First-principles data

compound & space group & system & functional & remark & result \\
\hline
Lu$_2$HfN$_3$ & P$\bar{3}$m1 & - & DFT (r2SCAN) & - & density of states within about 0.2 eV of the Fermi energy 0.160 states/eV per atom \\
(101)-oriented tetragonal Ga$_4$Ti$_2$Tb surface & I4/mmm & 12.6 Å slab & DFT (PBEsol) & - & density of states within about 0.2 eV of the Fermi energy 1.738 states/eV per atom; spin polarization near E$_F$ -53.81 %; max. atomic spin moment m$_s$ 5.947 μ_B \\
MgSnAsP & I212121 & at 600 K & r2SCAN+rVV10 & - & median free path ℓ of the phonons that carry heat 90 nm; median velocity of the phonons responsible for heat conduction 2.4 km s⁻¹; median τ of heat-carrying phonons 36 ps \\
cesium bismuthide & Fm$\bar{3}$m & electrons & HSE06 with spin–orbit coupling & - & S (600 K, doping 1e+18 cm⁻³) -329 μV K⁻¹; S (600 K, doping 1e+19 cm⁻³) -159 μV K⁻¹; S (600 K, doping 1e+20 cm⁻³) -52 μV K⁻¹ \\
CaNi2(PO4)2 & R-3 & - & r2SCAN+U & - & bulk modulus B 92 GPa \\
BeO$_2$H$_2$ (001) on an AgInSe$_2$ (101) substrate & - & - & r2SCAN+rVV10 & - & work per unit area to separate the interface into two free surfaces 0.385 J m-2; shortest interatomic distance across the interface 2.16 Å; interface dipole potential -0.428 eV \\
AlGeTaO6 & P42nm & - & revPBE0 & - & calculated band gap 4.5 eV \\
interfacial C occupying the As site at the Au(001)/GaAs(001) contact & - & 1.56×10¹⁴ cm⁻² & hybrid DFT (HSE06) & a coarse k-mesh; an idealized interface; the same calculation in r2SCAN failed its lab check on Si and Ge & change in n-type Schottky barrier height (doped − undoped) 0.15 eV \\
Cd(XeF$_2$)(BF$_4$)$_2$ & P2$_1$/c & - & r2SCAN+rVV10 shifted to the HSE06 gap & - & n (λ = 589 nm, E at 46° to c) 1.44; 589 nm refractive index along an indicatrix axis inclined at 26° to a 1.54; refractive index n$_b$ at 589 nm 1.58 \\
Sr$_3$Al$_3$Ge$_2$SbO$_{14}$ & P321 & Li$_{Sr}$ & DD-RSH-CAM & further charges may be stable & acceptor level (-/0) above E$_v$ 2.80 eV; acceptor level (-/0) below E$_c$ 4.80 eV \\
Mg$_3$SnBr$_8$ & R$\bar{3}$m & - & r2SCAN+rVV10 & - & EFG V$_{zz}$ (Mg) 0.36 ×10²¹ V/m²; quadrupole asymmetry parameter for magnesium 0.99; size of the Mg NMR quadrupolar coupling C$_Q$ 1.74 MHz; highest-frequency Mg NQR line 0.461 MHz; EFG V$_{zz}$ (Sn) 2.36 ×10²¹ V/m²; quadrupole asymmetry parameter for tin 0.00 \\
Cu2P & Fm-3m & - & DFT (r2SCAN) & - & unscreened plasma frequency 7.04 eV; Fermi velocity v$_F$ (rms) 8.19 ×10⁵ m/s; resistivity–mean free path product (ρλ) 8.23 ×10⁻¹⁶ Ω m² \\
V$_2$Fe$_5$SiB$_2$ & P4/mbm & - & DFT (r2SCAN) & - & 3d-projected local density of states at the Fermi level per eV per vanadium atom 0.34; 3d-projected local density of states at the Fermi level per eV per iron atom 0.36; 3p-projected local density of states at the Fermi level per eV per silicon atom 0.036; 2p-projected local density of states at the Fermi level per eV per boron atom 0.042 \\
CaAg6Ga4 & P-6m2 & - & DFT (r2SCAN) & - & DOS at E$_F$ 0.36 per eV per atom \\
CaMn2NP & Cmcm & (100) surface, 7.1 Å film & DFT (r2SCAN) & - & WF 3.3 eV \\
Ta2Ru5ZnB2 & P4/mbm & - & DFT (r2SCAN) & - & EFG V$_{zz}$ (Ta) 9.36 ×10²¹ V/m²; quadrupole asymmetry parameter for tantalum 0.05; size of the Ta NMR quadrupolar coupling C$_Q$ 717 MHz; highest-frequency Ta NQR line 154 MHz; EFG V$_{zz}$ (Zn) 0.38 ×10²¹ V/m²; quadrupole asymmetry parameter for zinc 0.00 \\
Pd$_4$Pt$_5$Zn & P4/mmm & - & DFT (r2SCAN) & - & unscreened plasma frequency 6.10 eV; Fermi velocity v$_F$ (rms) 3.83 ×10⁵ m/s; resistivity–mean free path product (ρλ) 6.42 ×10⁻¹⁶ Ω m²; lowest Drude plasma frequency 4.66 eV; largest principal value of ω$_p$ 6.70 eV; product of bulk resistivity and mean free path (ρ$_{0λ}$) along the optimal axis 5.12 ×10⁻¹⁶ Ω m² \\
K2NaPdF6 & I4/mmm & - & DFT (r2SCAN) & - & ⟨V$_{Bader}$⟩(K) 19.6 Å^3; ⟨V$_{Bader}$⟩(Na) 7.2 Å^3; ⟨V$_{Bader}$⟩(Pd) 11.8 Å^3; ⟨V$_{Bader}$⟩(F) 15.1 Å^3 \\
Ti$_6$C$_5$S & C2/m & at 9 gigapascals & DFT (LDA) & - & density of states within about 0.4 eV of the Fermi energy 0.302 states/eV per atom \\
Rb$_6$Au$_2$H$_3$Br & C2/m & - & r2SCAN+rVV10 & - & EFG V$_{zz}$ (Br) 1.27 ×10²¹ V/m²; quadrupole asymmetry parameter for bromine 0.38; size of the Br NMR quadrupolar coupling C$_Q$ 9.50 MHz; highest-frequency Br NQR line 4.86 MHz \\
zirconium silicon telluride & P4/nmm & neutral V$_{Zr}$, Zr-rich & r2SCAN+rVV10 & - & unrelaxed E$_{form}$ 5.15 eV; change in total magnetization 0.0 μ_B \\
VRuP$_2$ & Pmc2$_1$ & - & DFT (r2SCAN) & - & Bader partial charge averaged over V sites 1.18 e; Bader partial charge averaged over Ru sites 0.11 e; Bader partial charge averaged over P sites -0.64 e \\
SrZrPd$_2$ & P4/mmm & - & DFT (PBEsol) & - & density of states within about 0.4 eV of the Fermi energy 0.607 states/eV per atom \\
MgFeTi(PO4)3 & R3c & - & r2SCAN+U & - & magnetic moment per atom 0.0 Bohr magnetons per atom \\
Rb2LiScCl6 & Fm-3m & - & hybrid DFT (HSE06) & - & calculated minimum direct energy gap 5.35 eV; calculated electronic band gap E$_g$ with SOC included 5.32 eV \\
Hf$_6$Co$_5$Ir & Immm & - & DFT (r2SCAN) & - & magnetic moment per atom 0.5 Bohr magnetons per atom \\
Na$_2$Fe$_3$Si$_3$ & P2$_1$/m & - & DFT (r2SCAN) & - & magnetic moment per atom 0.0 Bohr magnetons per atom \\
Mn2FePb & P4/mmm & - & DFT (PBEsol) & - & density of states within about 0.4 eV of the Fermi energy 0.904 states/eV per atom; spin polarization near E$_F$ -25.03 %; max. atomic spin moment m$_s$ 2.902 μ_B \\
FeCo$_3$ & P4/mmm & - & DFT (r2SCAN) & metallic, and in good metals electrons carry most of the heat & B/G 1.86; longitudinal wave speed c$_L$ 6.37 km s⁻¹; transverse sound velocity 3.56 km s⁻¹; mean acoustic wave velocity 3.97 km s⁻¹; θ$_{Debye}$ 528 K; κ$_{min}$ 1.5 W/(m·K) \\
MgTi$_2$Au$_3$ & P4/mmm & - & DFT (LDA) & doubtful: it includes the strain energy of another functional's geometry & E$_{form}$ -0.5 eV per atom \\
Pd$_2$RuSe$_2$ & Ibam & - & DFT (r2SCAN) & - & average volume per atom 17 Å3/atom \\
Ca$_2$CdBiP & Cmc2$_1$ & - & r2SCAN shifted to the HSE06 gap with spin–orbit coupling & - & static refractive index n(0) 3.38; ε$_∞$ 11.4; n at 589 nm 4.08; Δn (long-wavelength limit) 0.295; double refraction for 589 nm light 0.429; direct absorption edge (α = 1 μm⁻¹) 0.94 eV \\